With r2SCAN+U+rVV10, we obtain for CeMn₂I₈ (space group C2/m) an EFG Vzz (Mn) of -1.34 ×10²¹ V/m², a (Vxx − Vyy)/Vzz at the Mn site of 0.42, a modulus of the manganese nuclear quadrupole coupling e²Qq/h of 10.7 MHz and a highest pure quadrupole resonance frequency of manganese of 3.10 MHz. Calculations on Pd2Si3 (space group P63/mmc) with DFT-r2SCAN yield an EFG Vzz (Pd) of -1.52 ×10²¹ V/m², a (Vxx − Vyy)/Vzz at the Pd site of 0.00, a modulus of the palladium nuclear quadrupole coupling e²Qq/h of 24.2 MHz and a highest pure quadrupole resonance frequency of palladium of 7.27 MHz. Calculations on Pt3Cu (space group R-3m) with DFT-r2SCAN yield an EFG Vzz (Cu) of -2.47 ×10²¹ V/m², a (Vxx − Vyy)/Vzz at the Cu site of 0.00, a modulus of the copper nuclear quadrupole coupling e²Qq/h of 13.1 MHz and a highest pure quadrupole resonance frequency of copper of 6.57 MHz. Calculations on MgZr₃Co₈ (space group R3m) with DFT-r2SCAN yield an EFG Vzz (Mg) of 0.03 ×10²¹ V/m².